Computed values

AlVO$_4$ [I-4] by r2SCAN => strongest infrared line 906 cm-1, strongest infrared line's intensity 3671 km/mol, total infrared intensity 6675 km/mol, highest polar longitudinal frequency 1075 cm-1
BaCr$_2$(P$_2$O$_7$)$_2$ [P-1] by r²SCAN+U and HSE06 => strongest infrared line 1073 cm-1, strongest infrared line's intensity 2371 km/mol, total infrared intensity 17751 km/mol, highest polar longitudinal frequency 1291 cm-1
NiCoF4 [Cmmm] by r²SCAN+U and HSE06 => strongest infrared line 363 cm-1, strongest infrared line's intensity 400 km/mol, total infrared intensity 1305 km/mol, highest polar longitudinal frequency 549 cm-1
SrLaCuTe$_2$S [Cmcm] by r²SCAN+rVV10 and r²SCAN => strongest infrared line 239 cm-1, strongest infrared line's intensity 441 km/mol, total infrared intensity 1533 km/mol, highest polar longitudinal frequency 277 cm-1
CsBiNb2O7 [Pmc21] by r2SCAN => strongest infrared line 238 cm-1, strongest infrared line's intensity 2023 km/mol, total infrared intensity 14215 km/mol, highest polar longitudinal frequency 945 cm-1
austinite CaZn(AsO$_4$)(OH) by r2SCAN => strongest infrared line 3418 cm-1, strongest infrared line's intensity 1392 km/mol, total infrared intensity 6026 km/mol, highest polar longitudinal frequency 3451 cm-1
columbite-type CaNb$_2$O$_6$ by r2SCAN => strongest infrared line 529 cm-1, strongest infrared line's intensity 1918 km/mol, total infrared intensity 10821 km/mol, highest polar longitudinal frequency 906 cm-1
Sr$_2$Cu$_2$TeSF$_2$ [P4mm] by r2SCAN => strongest infrared line 233 cm-1, strongest infrared line's intensity 538 km/mol, total infrared intensity 2037 km/mol, highest polar longitudinal frequency 377 cm-1
Ca$_2$ZnMoN$_4$ [Pmn2$_1$] by r2SCAN => strongest infrared line 615 cm-1, strongest infrared line's intensity 2536 km/mol, total infrared intensity 8710 km/mol, highest polar longitudinal frequency 900 cm-1
SrGeSe$_2$ [Pmc2$_1$] by r²SCAN+rVV10 and r²SCAN => strongest infrared line 106 cm-1, strongest infrared line's intensity 513 km/mol, total infrared intensity 1095 km/mol, highest polar longitudinal frequency 265 cm-1
Cs$_3$B$_6$H$_{12}$S$_4$Br [P6$_3$mc] by r2SCAN => strongest infrared line 1084 cm-1, strongest infrared line's intensity 1212 km/mol, total infrared intensity 6870 km/mol, highest polar longitudinal frequency 2532 cm-1
Rb$_4$CaBr$_6$ [R-3c] by r²SCAN+rVV10 and r²SCAN => strongest infrared line 199 cm-1, strongest infrared line's intensity 206 km/mol, total infrared intensity 834 km/mol, highest polar longitudinal frequency 224 cm-1
ZnBeSi2N4 [I-4] by r2SCAN => strongest infrared line 734 cm-1, strongest infrared line's intensity 2353 km/mol, total infrared intensity 8760 km/mol, highest polar longitudinal frequency 1045 cm-1
CaIrTeO$_6$ [P-31c] by r²SCAN and HSE06 => strongest infrared line 486 cm-1, strongest infrared line's intensity 3379 km/mol, total infrared intensity 5666 km/mol, highest polar longitudinal frequency 696 cm-1
Na$_2$NiFeF$_7$ [Imma] by r²SCAN+U and HSE06 => strongest infrared line 507 cm-1, strongest infrared line's intensity 509 km/mol, total infrared intensity 2619 km/mol, highest polar longitudinal frequency 611 cm-1
Ag$_5$BiF$_8$ [I-4m2] by r2SCAN => strongest infrared line 181 cm-1, strongest infrared line's intensity 1150 km/mol, total infrared intensity 3512 km/mol, highest polar longitudinal frequency 339 cm-1
Ca2CoTaO6 [P21/m, monoclinic] by r²SCAN+U and HSE06 => strongest infrared line 165 cm-1, strongest infrared line's intensity 1770 km/mol, total infrared intensity 13232 km/mol, highest polar longitudinal frequency 769 cm-1
CdZn$_4$Te$_4$S [Imm2] by r²SCAN+rVV10 and r²SCAN => strongest infrared line 181 cm-1, strongest infrared line's intensity 376 km/mol, total infrared intensity 1830 km/mol, highest polar longitudinal frequency 319 cm-1
InAlTe$_3$ [Cc] by r²SCAN+rVV10 and r²SCAN => strongest infrared line 254 cm-1, strongest infrared line's intensity 249 km/mol, total infrared intensity 1114 km/mol, highest polar longitudinal frequency 362 cm-1
CdAs$_2$ [I4$_1$22] by r²SCAN+rVV10 and r²SCAN => strongest infrared line 192 cm-1, strongest infrared line's intensity 124 km/mol, total infrared intensity 335 km/mol, highest polar longitudinal frequency 246 cm-1
LaNiBi [F-43m] by r2SCAN => strongest infrared line 139 cm-1, strongest infrared line's intensity 139 km/mol, total infrared intensity 230 km/mol, highest polar longitudinal frequency 145 cm-1
Sr$_2$Pb [Pnma] by r2SCAN => strongest infrared line 77 cm-1, strongest infrared line's intensity 135 km/mol, total infrared intensity 418 km/mol, highest polar longitudinal frequency 126 cm-1
tetragonal LaOF by r2SCAN => strongest infrared line 285 cm-1, strongest infrared line's intensity 1173 km/mol, total infrared intensity 1855 km/mol, highest polar longitudinal frequency 544 cm-1
Al$_2$SeO$_6$ [Pnnm] by r2SCAN => strongest infrared line 527 cm-1, strongest infrared line's intensity 1412 km/mol, total infrared intensity 6792 km/mol, highest polar longitudinal frequency 879 cm-1
AlF3 [Im-3] by r2SCAN => strongest infrared line 655 cm-1, strongest infrared line's intensity 828 km/mol, total infrared intensity 1478 km/mol, highest polar longitudinal frequency 807 cm-1
α-AgSO$_4$ [C2/c] by r²SCAN and HSE06 => strongest infrared line 1036 cm-1, strongest infrared line's intensity 2385 km/mol, total infrared intensity 6967 km/mol, highest polar longitudinal frequency 1184 cm-1
orthorhombic CuGeO$_3$ by r²SCAN+rVV10 and HSE06 => strongest infrared line 532 cm-1, strongest infrared line's intensity 612 km/mol, total infrared intensity 2495 km/mol, highest polar longitudinal frequency 858 cm-1
SrSnTeO$_6$ [P312] by r2SCAN => strongest infrared line 527 cm-1, strongest infrared line's intensity 2421 km/mol, total infrared intensity 5192 km/mol, highest polar longitudinal frequency 708 cm-1
Ba$_2$HfMoO$_6$ [I4/mmm] by r²SCAN+U and HSE06 => strongest infrared line 194 cm-1, strongest infrared line's intensity 3731 km/mol, total infrared intensity 13131 km/mol, highest polar longitudinal frequency 714 cm-1
BaAl(BO$_3$)F$_2$ [P-62c] by r2SCAN => strongest infrared line 1287 cm-1, strongest infrared line's intensity 1381 km/mol, total infrared intensity 4773 km/mol, highest polar longitudinal frequency 1383 cm-1
La2SiO4(CO3) [P-1] by r2SCAN => strongest infrared line 1436 cm-1, strongest infrared line's intensity 1777 km/mol, total infrared intensity 9930 km/mol, highest polar longitudinal frequency 1527 cm-1
FeNF$_2$ [C2/m] by r²SCAN+U+rVV10 and HSE06 => strongest infrared line 295 cm-1, strongest infrared line's intensity 244 km/mol, total infrared intensity 606 km/mol, highest polar longitudinal frequency 497 cm-1